First-principles data

[PET-OMAD-S (machine-learned potential)] SnSi3C2Ge2 (space group Amm2): cell volume V = 261.9 Å³, number of atoms in the cell = 16
[OFR2] Ni5CdP (space group P4/mmm): cell volume V = 84.12 Å³, number of atoms in the cell = 7
[MACE-MPA-0+D3(BJ) (machine-learned potential)] Cs2Ba2STe2 (space group C2/m): cell volume V (14 atoms) = 635.0 Å³
[DFT (r2SCAN)] Cu4TiTe4 (space group P-43m): cell volume V = 214.2 Å³, number of atoms in the cell = 9
[DFT (r2SCAN)] BaCu2Se2 (space group I4/mmm): cell volume V = 214.8 Å³, number of atoms in the cell = 10
[DFT (PBE)] ScAsTe (space group P4/nmm): cell volume V = 134.5 Å³, number of formula units Z = 2
[SCAN+rVV10] MgZr3Sc3Sn (space group Pm): cell volume V (Z = 1) = 179.9 Å³
[DFT (r2SCAN)] ZrCuGa (space group P-6m2): cell volume V (Z = 2) = 99.06 Å³
[DFT (LDA)] rock-salt SnS (space group Fm-3m): cell volume V = 188.1 Å³, number of atoms in the cell = 8
[rev-vdW-DF2] ScOCl (space group Pmmn): cell volume V (6 atoms) = 111.3 Å³
[DFT (r2SCAN)] zinc-blende boron nitride: cell volume V = 47.17 Å³, number of atoms in the cell = 8, volume per atom = 5.897 Å³
[r2SCAN+rVV10] Zr3Sb4 (space group I-43d): cell volume V (28 atoms) = 665.3 Å³
[DFT (LDA)] Sc3Au2Zn (space group P4/mmm): cell volume V (Z = 1) = 108.0 Å³
[DFT (r2SCAN)] Li9CrN5 (space group P-1): cell volume V (30 atoms) = 270.3 Å³
[DFT (r2SCAN)] Cu4CrSe4 (space group I-42m): cell volume V (Z = 2) = 349.4 Å³
[MS-B86bl] cinnabar (mercury sulfide) (space group P3221) (remark: doubtful: it relaxed to a cell whose proportions differ from the given one's by over 8%): cell volume V (Z = 3) = 208.1 Å³
[hybrid DFT (HSE06)] TaVCu6Zn4 (space group I4/mmm): cell volume V = 318.3 Å³, number of formula units Z = 2
[DFT (PBEsol)] ZrTaGeSn (space group P3m1): cell volume V = 328.3 Å³, number of formula units Z = 4
[hybrid DFT (HSE06)] CsRbSrSnO4 (space group I-4): cell volume V = 363.7 Å³, number of formula units Z = 2
[HSEsol] Ca2ZnN2 (space group I4/mmm): cell volume V (10 atoms) = 156.2 Å³
[DFT (r2SCAN)] IrAlSi (space group F-43m): cell volume V (12 atoms) = 190.1 Å³
[DFT (PBEsol)] K3CrF6 (space group Fm-3m): cell volume V = 658.4 Å³, number of atoms in the cell = 40
[DFT (r2SCAN)] HfTa5B4 (space group P4/m): cell volume V = 128.2 Å³, number of atoms in the cell = 10
[DFT (r2SCAN)] Ca3AgAu2 (space group P4/mmm): cell volume V = 143.7 Å³, number of formula units Z = 1
[DFT (LDA)] MgCuIn (space group Pnma): cell volume V = 211.3 Å³, number of formula units Z = 4
[DFT (PBE)] STO (space group P4mm): cell volume V (Z = 1) = 61.30 Å³
[HISS] Ta8Co2AlGa (space group P422): cell volume V = 193.7 Å³, number of formula units Z = 1
[PET-OMat-S (machine-learned potential)] Ba3NBi (space group P63/mmc): cell volume V (Z = 2) = 358.2 Å³
[r2SCAN+rVV10] BaSrCa2Sb2O (space group I4mm): cell volume V (Z = 2) = 403.3 Å³
[DFT (PBEsol)] Ca2SnBi (space group P4/mmm): cell volume V = 113.5 Å³, number of formula units Z = 1
[MACE-MPA-0 (machine-learned potential)] BaTaO3 (space group Pm-3m): cell volume V = 70.66 Å³, number of atoms in the cell = 5
[hybrid DFT (HSE06)] RuNi2Pt2Pd (space group I-4m2) (remark: doubtful: the cells may be in different spin or electronic states, so their differences needn't come from the stated change): cell volume V (Z = 4) = 333.4 Å³, volume per atom = 13.89 Å³